Mg6Co5Zn in Imma by GGA-PBEsol → total spin moment 4.45 μB/formula unit
Ti2ZrMoSe8 in C2/m by r²SCAN (remark: another spin order may be lower) → total magnetic moment per formula unit 2.14 Bohr magnetons
PrAgCl4 in P3 by r2SCAN+rVV10 (remark: 4f moments left out) → total magnetic moment 0.00 μB per formula unit
Sc(CO3)F in Pmma by HSE → total spin moment 0.00 μB per formula unit